Calculations on Cr₉(PO₄)₈ [P1̄] with HSE yield a sizes of the largest moments within atomic spheres (Cr) of 3.21 μB.
Calculations on MgNiFe₄O₈ [R3m] with HSE yield a sizes of the largest moments within atomic spheres (Fe) of 4.01 μB, a sizes of the largest moments within atomic spheres (Ni) of 1.70 μB and a sizes of the largest moments within atomic spheres (O) of 0.33 μB.
Calculations on In8P6S3 [Imm2] with r2SCAN+rVV10 yield a bulk modulus of 52 GPa.
With GGA-PBEsol, we obtain for Rh2Ni [P-3m1] an elastic constant C13 of 142.5 GPa, an elastic constant C33 of 483.9 GPa, an elastic constant C44 of 129.5 GPa, a largest spin moment on one atom of 0.568 μB, a Poisson's ratio (Hill average) of 0.270 and a longitudinal speed of sound in a polycrystal of 6.286 km/s.
Calculations on LiTl₂PaS₄ [P2/m] with r2SCAN+rVV10 shifted to the HSE06 gap yield a refractive index at long wavelengths of 2.66, an electronic permittivity of 7.08, a refractive index at 589 nm of 2.89, a birefringence at long wavelengths of 0.290, a birefringence at 589 nm of 0.371 and an onset of direct absorption at 1 per μm of 2.63 eV.
Calculations on Y₄C₇ [P2₁/c] with r2SCAN + spin-orbit coupling (remark: The undoped crystal's own electrons and holes change the coefficient by 10 μV/K or more up to 10¹⁹ per cm³ at 900 K, and the second set's often at heavier doping and lower temperature too. Those values hang on the gap, and on giving electrons and holes the same relaxation time. r2SCAN usually makes a gap too narrow. HSE06 gives these bands a gap of 1.19 eV) yield a undoped Seebeck coefficient with scattering by density of states (600 K) of 394 μV/K and a undoped Seebeck coefficient with scattering by density of states (900 K) of 167 μV/K.
Calculations on C₁₁H₁₄OS [P1̄] with r2SCAN+rVV10 yield a theoretical least direct gap of 3.45 eV.
Calculations on KTlCdF₆ [P312] with r²SCAN yield an energy above hull of 53 meV/atom, a cohesive energy of 3.42 eV/atom, a density of 4.75 g/cm³ and a formation energy with spin-orbit coupling of -2.373 eV/atom.